r²SCAN+rVV10 shifted to the HSE06 gap run on cubic cesium lead zinc chloride (Cs2PbZnCl6) (space group Fm-3m) finished: direct absorption onset at α = 10 μm⁻¹ = 4.38 eV, direct absorption coefficient at 589 nm = 0.00 per μm, ideal solar cell efficiency for a 0.5 μm thick absorber with direct absorption only = 0.0 %
r²SCAN+U run on K8Li3Cr4O16 (space group P1) finished: magnetic moment per atom = 0.10 μ_B/atom
HSE06 run on amorphous Zr0.1818Al0.1818O0.6364, point defect Br(i), avg. over sites (remark: this method missed its lab check; a learned potential made the glass; only 3 of 6 sites gave a value) finished: vertical transition level (-1 → 0) relative to the valence band maximum = 0.30 eV, vertical trap depth below the conduction band edge for q = -1 → 0 = 4.99 eV
r²SCAN run on cubic LiMg26Se26I (space group F-43m), (111) slab (remark: may be polar) finished: surface energy σ = 0.71 J/m2
r²SCAN run on rock-salt YP (space group Fm-3m), (110) slab, outermost layer a half layer of YP, subsurface YP finished: work function φ = 4.03 eV
r²SCAN run on orthorhombic intermetallic Ti5Ag (space group Cmmm) finished: Vzz(Ag) = 2.57 ×10²¹ V/m², Ag quadrupolar asymmetry parameter ηQ = 0.23
r²SCAN run on orthorhombic HfCr2CP (space group Cmcm) finished: ωp = 2.28 eV, root mean square (RMS) electron velocity on the Fermi surface = 2.45 ×10⁵ m/s, figure of merit ρ0λ = 24.7 ×10⁻¹⁶ Ω m², minimum plasma frequency = 2.06 eV, plasma frequency along the direction where it is highest = 2.63 eV, ρλ product along the best axis = 18.8 ×10⁻¹⁶ Ω m²
r²SCAN+rVV10 run on monoclinic thallium beryllium bromide (TlBeBr3) (space group C2/m) finished: V/N = 28.1 Å^3/atom
r²SCAN run on hexagonal yttrium copper silicide (YCuSi) (space group P-6m2) finished: Vzz(Si) = 0.31 ×10²¹ V/m², Si quadrupolar asymmetry parameter ηQ = 0.00
r²SCAN run on tetragonal intermetallic PaPt5Al (space group P4/mmm), (112) slab finished: work function φ = 4.67 eV
HSE06 run on monoclinic silver bismuth selenide (Ag5BiSe6) (space group C2/m) finished: theoretical E_gap with SO coupling = 0.00 eV
r²SCAN run on hexagonal ordered Ti2Hg0.5Cd0.5N (space group P-6m2) finished: unscreened free-electron (Drude) plasma energy = 3.93 eV, smallest principal Drude plasma energy ħω_p = 3.28 eV, lowest bulk plasmon energy = 14.18 eV, total solar absorptance of an opaque surface = 46 %, visible light transmittance of a 10 nm film = 22 %, hyperbolic window width = 0.00 eV
r²SCAN run on Cs2SrPbF6 (space group Fm-3m) finished: number of 2p electrons per fluorine atom in filled states = 5.7, centre of gravity of the occupied F 2p states with respect to the top of the valence band = -2.59 eV
BLYP run on InAl2NAs2 (space group Imm2), -0.75% biaxial strain in the (100) plane (remark: doubtful: the gap is so narrow that the bands may be crossed or inverted) finished: theoretical bandgap energy = 0.05 eV
vdW-DF2 run on rhombohedral Ge2RuNbO6 (space group R3) finished: theoretical bandgap energy = 0.00 eV
r²SCAN+rVV10 run on trigonal MgGa2Br2Cl6 (space group P-3) finished: magnitude of the Ga quadrupole coupling constant = 23.9 MHz, highest-frequency Ga NQR line = 11.9 MHz, Vzz(Br) = 49.0 ×10²¹ V/m², Br quadrupolar asymmetry parameter ηQ = 0.00, magnitude of the Br quadrupole coupling constant = 366 MHz, highest-frequency Br NQR line = 183 MHz